{"formula": "rutile TiO2", "sg": "P4_2/mnm, no. 136", "case": "Ag_{Ti} defect", "xc": "r²SCAN with HSE06 band edges", "number of unpaired electrons in the +1 charge state": 0.00, "number of unpaired electrons in the 0 charge state": 1, "number of unpaired electrons in the -2 charge state": 1, "number of unpaired electrons in the -3 charge state": 0.00}
{"formula": "MgSiAsP", "sg": "I2_12_12_1, no. 24", "case": "Li_{Mg} defect", "xc": "r²SCAN with HSE06 band edges", "number of unpaired electrons in the 0 charge state": 1, "number of unpaired electrons in the -1 charge state": 0.00}
{"formula": "SrS3", "sg": "P-42_1m, no. 113", "case": "P_{S} defect, multiplicity 2, Wyckoff letter c, fractional position 0, 0.5, 0.19", "xc": "r²SCAN with HSE06 band edges", "remark": "further charges may be stable", "number of unpaired electrons in the 0 charge state": 1, "number of unpaired electrons in the -1 charge state": 0.00}
{"formula": "Sn(SO3)2", "sg": "P2_1/c, no. 14", "case": "N_{O} defect, 4e site (0.37, 0.65, 0.58)", "xc": "r²SCAN with HSE06 band edges", "number of unpaired electrons in the +1 charge state": 0.00, "number of unpaired electrons in the 0 charge state": 1, "number of unpaired electrons in the -1 charge state": 0.00}
{"formula": "rhombohedral LaAlO3", "sg": "R-3c", "case": "Cr on Al's site", "xc": "r²SCAN with HSE06 band edges", "number of unpaired electrons in the +3 charge state": 0.00, "number of unpaired electrons in the +2 charge state": 1, "number of unpaired electrons in the +1 charge state": 2, "number of unpaired electrons in the 0 charge state": 3}
{"formula": "Cs3LiTi7O16", "sg": "P1, no. 1", "case": "Cs_{i} defect", "xc": "r²SCAN with HSE06 band edges", "remark": "further charges may be stable", "number of unpaired electrons in the +1 charge state": 0.00, "number of unpaired electrons in the 0 charge state": 1}
{"formula": "ordered Mg0.5Cd0.5GeAs2", "sg": "I-4, no. 82", "case": "v_{Mg} defect", "xc": "r²SCAN+rVV10 with HSE06 band edges", "number of unpaired electrons in the -1 charge state": 1, "number of unpaired electrons in the -2 charge state": 0.00}
{"formula": "half-Heusler ScAuSn", "sg": "F-43m, no. 216", "case": "Cr_{Sc} defect", "xc": "r²SCAN with HSE06 band edges", "number of unpaired electrons in the 0 charge state": 3, "number of unpaired electrons in the -1 charge state": 4}
{"formula": "Hf3GeO8", "sg": "I-42m, no. 121", "case": "Hf_{i} defect", "xc": "r²SCAN with HSE06 band edges", "remark": "further charges may be stable", "number of unpaired electrons in the +4 charge state": 0.00, "number of unpaired electrons in the +3 charge state": 1, "number of unpaired electrons in the +2 charge state": 0.00, "number of unpaired electrons in the +1 charge state": 1, "number of unpaired electrons in the 0 charge state": 0.00}
{"formula": "V2O5", "sg": "Cc, no. 9", "case": "Ti_{V} defect, Wyckoff site 4a, x = 0.2, y = 0.27, z = 0.71", "xc": "r²SCAN with HSE06 band edges", "remark": "further charges may be stable", "number of unpaired electrons in the +2 charge state": 1, "number of unpaired electrons in the -1 charge state": 0.00}
{"formula": "LaAgOS", "sg": "P4/nmm", "case": "S vacancy", "xc": "r²SCAN with HSE06 band edges", "remark": "further charges may be stable; The perfect crystal gains by a distortion that a defect or a carrier set off in another calculation, so it is probably unstable at 0 K, and these numbers are for the undistorted form", "number of unpaired electrons in the +2 charge state": 0.00, "number of unpaired electrons in the +1 charge state": 1, "number of unpaired electrons in the 0 charge state": 0.00}
{"formula": "pyrite-type CdS2", "case": "Cl_{S} defect", "xc": "r²SCAN with HSE06 band edges", "remark": "further charges may be stable", "number of unpaired electrons in the 0 charge state": 1, "number of unpaired electrons in the -1 charge state": 0.00}
{"formula": "AgCuAl2Se4", "sg": "I-42m, no. 121", "case": "Co_{Cu} defect", "xc": "r²SCAN with HSE06 band edges", "remark": "further charges may be stable", "number of unpaired electrons in the +1 charge state": 3, "number of unpaired electrons in the 0 charge state": 2}
{"formula": "triclinic CaSi2O5", "case": "C_{O} defect, Wyckoff site 2i, x = 0.07, y = 0.2, z = 0.39", "xc": "r²SCAN with HSE06 band edges", "remark": "further charges may be stable", "number of unpaired electrons in the +4 charge state": 0.00, "number of unpaired electrons in the +3 charge state": 1, "number of unpaired electrons in the +2 charge state": 0.00, "number of unpaired electrons in the 0 charge state": 2, "number of unpaired electrons in the -1 charge state": 1, "number of unpaired electrons in the -2 charge state": 0.00}
{"formula": "ZnSe2O5", "sg": "Pbcn, no. 60", "case": "O_{i} defect", "xc": "r²SCAN with HSE06 band edges", "remark": "further charges may be stable", "number of unpaired electrons in the 0 charge state": 0.00, "number of unpaired electrons in the -1 charge state": 1, "number of unpaired electrons in the -2 charge state": 0.00}
{"formula": "Cu2ZnSiTe2S2", "sg": "C2", "case": "P on Si's site", "xc": "r²SCAN with HSE06 band edges", "number of unpaired electrons in the +1 charge state": 0.00, "number of unpaired electrons in the 0 charge state": 1, "number of unpaired electrons in the -1 charge state": 0.00}
{"formula": "ordered Hf0.875Zr0.125O2", "sg": "P-1, no. 2", "case": "Nb_{Hf} defect, Wyckoff site 2i, x = 0.33, y = 0.09, z = 0.97", "xc": "r²SCAN with HSE06 band edges", "number of unpaired electrons in the +1 charge state": 0.00, "number of unpaired electrons in the 0 charge state": 1, "number of unpaired electrons in the -1 charge state": 2}
{"formula": "CuZn3InS5", "sg": "P1, no. 1", "case": "N_{S} defect, Wyckoff site 1a, x = 0.37, y = 0.41, z = 0.8", "xc": "r²SCAN with HSE06 band edges", "remark": "further charges may be stable", "number of unpaired electrons in the 0 charge state": 1, "number of unpaired electrons in the -1 charge state": 0.00}
{"formula": "Ag2BeSnSe4", "sg": "I-4, no. 82", "case": "Sn_{Ag} defect, Wyckoff site 2a, x = 0, y = 0, z = 0", "xc": "r²SCAN+rVV10 with HSE06 band edges", "remark": "further charges may be stable", "number of unpaired electrons in the +2 charge state": 1, "number of unpaired electrons in the +1 charge state": 0.00, "number of unpaired electrons in the -1 charge state": 0.00}
{"formula": "Y2ZnS4", "sg": "Pnma", "case": "V on Zn's site", "xc": "r²SCAN with HSE06 band edges", "remark": "further charges may be stable", "number of unpaired electrons in the +3 charge state": 0.00, "number of unpaired electrons in the +2 charge state": 1, "number of unpaired electrons in the +1 charge state": 2, "number of unpaired electrons in the 0 charge state": 3, "number of unpaired electrons in the -1 charge state": 4}
{"formula": "DyPSe3S", "sg": "P-1, no. 2", "case": "F_{Se} defect, Wyckoff site 2i, x = 0.07, y = 0.04, z = 0.73", "xc": "r²SCAN+rVV10 with HSE06 band edges", "number of unpaired electrons in the +1 charge state": 0.00, "number of unpaired electrons in the 0 charge state": 1, "number of unpaired electrons in the -1 charge state": 0.00}
{"formula": "Ca3ZrSi2O9", "sg": "P2_1/c, no. 14", "case": "v_{O} defect, 4e site (0.34, 0.61, 0.02)", "xc": "r²SCAN with HSE06 band edges", "number of unpaired electrons in the +2 charge state": 0.00, "number of unpaired electrons in the +1 charge state": 1, "number of unpaired electrons in the 0 charge state": 0.00, "number of unpaired electrons in the -1 charge state": 1}
{"formula": "Ba3NF3", "sg": "P2_1/m, no. 11", "case": "N_{F} defect, 2e site (0.01, 0.25, 0.11)", "xc": "r²SCAN with HSE06 band edges", "remark": "further charges may be stable", "number of unpaired electrons in the -1 charge state": 1, "number of unpaired electrons in the -2 charge state": 0.00}
{"formula": "SrZr(PO4)2", "sg": "P-1, no. 2", "case": "Sr_{i} defect", "xc": "r²SCAN with HSE06 band edges", "remark": "further charges may be stable", "number of unpaired electrons in the +2 charge state": 0.00, "number of unpaired electrons in the +1 charge state": 1}